Calculated properties

We ran DFT (PBEsol) on TiW4 in R-3m and found that its unit-cell volume (hexagonal axes, 15 atoms) is 231.5 Å³ and its volume per atom is 15.44 Å³.

When PdMn in #164 is calculated with PET-OMat-S (machine-learned potential), the unit-cell volume (4 atoms) is 52.19 Å³.

When Sc₄RhCu₂Pb in #166 is calculated with PET-OMat-S (machine-learned potential), the unit-cell volume (hexagonal axes) is 455.6 Å³ and the number of formula units Z is 3.

We ran PBE+D3(BJ) on ZnCdSn₂O₆ in #146 and found that its unit-cell volume (hexagonal axes, 30 atoms) is 371.5 Å³.

We ran DFT (PBEsol) on MgIn₃ in #221 and found that its unit-cell volume is 96.06 Å³ and its number of formula units Z is 1.

We ran SevenNet-l3i5 (machine-learned potential) on PbCu₂O₃ in #59 and found that its unit-cell volume (12 atoms) is 189.3 Å³ and its volume per atom is 15.78 Å³.

When K₄O(SO₄) in #5 is calculated with DFT (r2SCAN), the unit-cell volume is 389.6 Å³ and the number of atoms in the cell is 20.

When TiRhAl₂ in #187 is calculated with BEEF-vdW, the unit-cell volume is 62.11 Å³ and the number of atoms in the cell is 4.